Simulation summary

- TiS5 (Cmcm, no. 63), free carriers (electrons): r²SCAN + spin-orbit coupling (remark: The undoped crystal's own electrons and holes change the coefficient by 10 μV/K or more up to 10¹⁹ per cm³ at 300 K, up to 10²⁰ at 600 K and up to 10²⁰ at 900 K, and the second set's often at heavier doping and lower temperature too. Those values hang on the gap, and on giving electrons and holes the same relaxation time. r2SCAN usually makes a gap too narrow. HSE06 gives these bands a gap of 0.06 eV) (S²σ/τ)_max at room temperature 12 ×10¹⁰ W/(m K² s), (S²σ/τ)_max at T = 600 K 21 ×10¹⁰ W/(m K² s), (S²σ/τ)_max at T = 900 K 33 ×10¹⁰ W/(m K² s)
- Cu2HgSnTe3Se (Cm, no. 8), free carriers (electrons): HSE06 + spin-orbit coupling (S²σ/τ)_max at room temperature 2.4 ×10¹⁰ W/(m K² s), (S²σ/τ)_max at T = 600 K 8.4 ×10¹⁰ W/(m K² s), (S²σ/τ)_max at T = 900 K 17 ×10¹⁰ W/(m K² s)
- BaAg2GeSe2S2 (C2, no. 5), free carriers (electrons): r²SCAN + spin-orbit coupling (remark: The undoped crystal's own electrons and holes change the coefficient by 10 μV/K or more up to 10¹⁸ per cm³ at 900 K, and the second set's often at heavier doping and lower temperature too. Those values hang on the gap, and on giving electrons and holes the same relaxation time. r2SCAN usually makes a gap too narrow. HSE06 gives these bands a gap of 1.29 eV) (S²σ/τ)_max at room temperature 5.0 ×10¹⁰ W/(m K² s), (S²σ/τ)_max at T = 600 K 14 ×10¹⁰ W/(m K² s), (S²σ/τ)_max at T = 900 K 25 ×10¹⁰ W/(m K² s)
- Ca5Si3 (I4/mcm, no. 140), hole carriers: r²SCAN + spin-orbit coupling (remark: The undoped crystal's own electrons and holes change the coefficient by 10 μV/K or more up to 10²¹ per cm³ at 300 K, up to 10²¹ at 600 K and up to 10²¹ at 900 K, and the second set's often at heavier doping and lower temperature too. Those values, of which some even have their sign reversed, hang on the overlap, and on giving electrons and holes the same relaxation time. r2SCAN can close a real gap. HSE06 gives these bands no gap) (S²σ/τ)_max at room temperature 5.9 ×10¹⁰ W/(m K² s), (S²σ/τ)_max at T = 600 K 4.3 ×10¹⁰ W/(m K² s), (S²σ/τ)_max at T = 900 K 0.98 ×10¹⁰ W/(m K² s)
- alpha-Al2O3 (R-3c, no. 167), free carriers (electrons): r²SCAN + spin-orbit coupling (S²σ/τ)_max at room temperature 2.6 ×10¹⁰ W/(m K² s), (S²σ/τ)_max at T = 600 K 7.3 ×10¹⁰ W/(m K² s), (S²σ/τ)_max at T = 900 K 13 ×10¹⁰ W/(m K² s)
- In2GeTe (I-42d), electrons: r²SCAN + spin-orbit coupling (remark: The undoped crystal's own electrons and holes change the coefficient by 10 μV/K or more up to 10¹⁸ per cm³ at 600 K and up to 10¹⁸ at 900 K, and the second set's often at heavier doping and lower temperature too. Those values hang on the gap, and on giving electrons and holes the same relaxation time. r2SCAN usually makes a gap too narrow. HSE06 gives these bands a gap of 0.36 eV) peak relaxation-time-normalized power factor at 600 K with S at least 100 μV K⁻¹ in absolute value 1.4 ×10¹⁰ W/(m K² s), peak relaxation-time-normalized power factor at 900 K with S at least 100 μV K⁻¹ in absolute value 3.2 ×10¹⁰ W/(m K² s)
- In2O3 (Pnma, no. 62), hole carriers: r²SCAN + spin-orbit coupling (remark: The undoped crystal's own electrons and holes change the coefficient by 10 μV/K or more up to 10¹⁸ per cm³ at 600 K and up to 10¹⁹ at 900 K, and the second set's often at heavier doping and lower temperature too. Those values, of which some even have their sign reversed, hang on the gap, and on giving electrons and holes the same relaxation time. r2SCAN usually makes a gap too narrow. HSE06 gives these bands a gap of 1.68 eV) (S²σ/τ)_max at room temperature 16 ×10¹⁰ W/(m K² s), (S²σ/τ)_max at T = 600 K 23 ×10¹⁰ W/(m K² s), (S²σ/τ)_max at T = 900 K 24 ×10¹⁰ W/(m K² s)
- Al2CTe (I-42d), electrons: HSE06 + spin-orbit coupling peak relaxation-time-normalized power factor at 600 K with S at least 100 μV K⁻¹ in absolute value 6.6 ×10¹⁰ W/(m K² s), peak relaxation-time-normalized power factor at 900 K with S at least 100 μV K⁻¹ in absolute value 15 ×10¹⁰ W/(m K² s)